Q: What does DFT-r2SCAN give for IrRh$_4$Ni in Cmc2$_1$, no. 36?
A: The volume is 13.4 Å³/atom.

Task: estimate the r²SCAN+rVV10 result for amorphous Zn41In28Sn24W7 oxide (remark: a learned potential made the glass).
Answer: Cahill-Pohl minimum thermal conductivity at 300 K 0.84 W/(m K), Cahill-Pohl minimum thermal conductivity at high temperature 0.92 W/(m K), longitudinal speed of sound 4.59 km/s and transverse speed of sound 2.26 km/s

Q: What does DFT-r2SCAN give for In$_5$ZnSc$_2$ in Amm2, no. 38?
A: The resistivity times mean free path along worst axis is 18.3 ×10⁻¹⁶ Ω m².

Task: estimate the r²SCAN+rVV10 result for Sn$_2$Cd$_2$AsP$_3$ in C2, no. 5 (600 K).
Answer: frequency below which heat is carried (50%) 33 cm-1 and frequency below which heat is carried (90%) 85 cm-1